orthorhombic HgCl2 (mercury(II) chloride) in #62 was studied in r2SCAN+D3(BJ), where its volume of the unit cell equals 321.6 Å³ and its number of formula units Z equals 4.
Within optB88-vdW, FeSi in Pm-3m is found to have a volume of the unit cell (Z = 1) of 21.41 Å³.